First-principles data

At the r²SCAN, quasi-harmonic to first order, at constant pressure, with the electrons' part, if any level, zinc-blende GeC in F-43m shows a constant-pressure heat capacity Cp at 300 K computed with the r2SCAN functional of 32.8 J/(mol K).